DFT results

## LaPdAl4 [Cmcm], (010) surface, ending in half a plane of Al over Al
DFT-r2SCAN results
tensile surface stress τ averaged over in-plane directions: -0.1 N/m